DFT results

BiInRb2I6 (space group R3); HSE; cell volume V (hexagonal axes, Z = 3) 1489 Å³; volume per atom 49.64 Å³
Li2SrGeS4 (space group I-42m); PBE+D3; unit cell volume (Z = 2) 336.6 Å³
TaNbP2 (space group Imm2); GGA-PBE; conventional cell volume 127.4 Å³; number of atoms in the cell 8
Ca2Rh2In (space group C2/c); r²SCAN; cell volume V 444.2 Å³; number of atoms in the cell 20; volume per atom 22.21 Å³
Al5Cu (space group P4/mmm); LDA; volume of the unit cell 89.08 Å³; number of formula units Z 1
Zn2CdMgSe4 (space group Pmm2); GGA-PBEsol; unit cell volume 197.1 Å³; number of atoms in the cell 8
SnMo3Nb3Si (space group R3); r²SCAN; unit-cell volume (hexagonal axes) 396.2 Å³; number of formula units Z 3
AlGaHgGeAs4 (space group P222); r²SCAN; volume of the conventional unit cell 192.7 Å³; number of atoms in the cell 8; volume per atom 24.09 Å³